Computed values

compound  space group  functional  remark  result
tetragonal C4 Ge1 Si4 Sn1  I-4  PET-OMat-S+D3(BJ) (machine-learned potential)  -  cell volume 260.9 Å³; number of atoms in the cell 20; volume per atom 13.05 Å³
triclinic Ba1 Ge3 S9 Sr2  P-1  r²SCAN+rVV10  -  unit cell volume 773.4 Å³; number of formula units Z 2
hexagonal C1 Ga1 Mo1 Nb1  P63mc  DFT (r2SCAN)  -  unit cell volume (Z = 2) 110.7 Å³; volume per atom 13.84 Å³
monoclinic Fe6 S1 Se1 Te1  Cm  DFT-PBEsol  -  unit cell volume 260.5 Å³; number of formula units Z 2
orthorhombic Au1 Na1 Pb1  Fmmm  DFT-PBEsol  -  unit cell volume 576.9 Å³; number of atoms in the cell 24
Mg3BN3  P63/mmc  DFT (r2SCAN)  -  unit cell volume (14 atoms) 173.2 Å³
orthorhombic In3 Sc1 Zr2  Cmmm  DFT (r2SCAN)  -  volume of the unit cell 263.7 Å³; number of formula units Z 2
orthorhombic Hg2 S1 Se2 Zn1  Cmc21  Stillinger-Weber (force field)  -  volume of the conventional unit cell 604.7 Å³; number of formula units Z 4
monoclinic Al1 Ca1 Cu1 Se3  Cm  SG4  -  volume of the unit cell 299.0 Å³; number of atoms in the cell 12
GdFeO3-type BaZrS3  -  r²SCAN+rVV10  -  unit cell volume (20 atoms) 497.2 Å³
monoclinic Ba2 Ir3 O8  C2/m  DFT (r2SCAN)  -  cell volume (26 atoms) 392.5 Å³
orthorhombic Au1 Se2  Pnnm  DFT-PBE  -  volume of the unit cell (6 atoms) 163.0 Å³; volume per atom 27.16 Å³
monoclinic Al2 I1 Na1 S3  Cm  mBEEF  doubtful: the cell may not be fully relaxed  unit cell volume 372.7 Å³; number of atoms in the cell 14
rhombohedral Co3 Pd1  R-3m  PET-OMat-S (machine-learned potential)  -  conventional cell volume (hexagonal axes, 12 atoms) 146.1 Å³
orthorhombic Ga2 O3  Pbcn  DFT (LDA)  -  unit cell volume 186.2 Å³; number of formula units Z 4
cubic Cs1 H6 Ru1 Y1  F-43m  hybrid DFT (HSE06)  -  conventional cell volume 456.6 Å³; number of atoms in the cell 36; volume per atom 12.68 Å³
rhombohedral Au1 Cl1 Cs2  R3m  SCAN+rVV10  -  unit cell volume (hexagonal axes, 12 atoms) 517.5 Å³; volume per atom 43.13 Å³
Co6Al7Ga  Pm  DFT-PBEsol  -  volume of the unit cell 176.8 Å³; number of formula units Z 1
tetragonal BiOI  -  r²SCAN+D3(BJ)  -  unit cell volume (6 atoms) 147.6 Å³
trigonal Al2 Co1 Cu1 Ni1  P3m1  EAM (force field)  -  unit cell volume (5 atoms) 74.51 Å³
Cs2Sr2STe2  C2/m  DFT-PBEsol  -  unit-cell volume (14 atoms) 625.2 Å³; volume per atom 44.65 Å³
cubic La3 Ru1 Sn1  Pm-3m  DFT-PBEsol  -  volume of the conventional unit cell 154.4 Å³; number of formula units Z 1; volume per atom 30.87 Å³
trigonal C5 Y6  P-3m1  r²SCAN+rVV10  -  unit cell volume 444.2 Å³; number of formula units Z 2
monoclinic As7 Bi1 Se12  Pm  DFT (r2SCAN)  -  cell volume V (Z = 1) 537.7 Å³
orthorhombic Ba1 O6 Ta2  Pbam  HISS  -  volume of the conventional unit cell 246.6 Å³; number of formula units Z 2
cubic perovskite KZnF3  -  DFT-PBEsol  -  conventional cell volume 66.37 Å³; number of formula units Z 1
hexagonal Cl3 Tl1  P63/m  r²SCAN+rVV10  -  unit cell volume 209.6 Å³; number of formula units Z 2
tetragonal La1 Rh1 Zr1  I4/mmm  r²SCAN+rVV10  -  unit cell volume (Z = 4) 290.9 Å³; volume per atom 24.24 Å³
orthorhombic Ge1 La2 Ru2 Si1  Imma  HISS  -  unit-cell volume 524.9 Å³; number of formula units Z 4; volume per atom 21.87 Å³
orthorhombic Ir1 Ni2 V1  Pmmn  DFT (r2SCAN)  -  unit cell volume (Z = 2) 95.36 Å³
InGaNSb  R3m  PET-OMat-S (machine-learned potential)  -  conventional cell volume (hexagonal axes) 268.9 Å³; number of atoms in the cell 12
orthorhombic Al2 Ru1  Fddd  DFT (r2SCAN)  -  unit-cell volume 329.8 Å³; number of atoms in the cell 24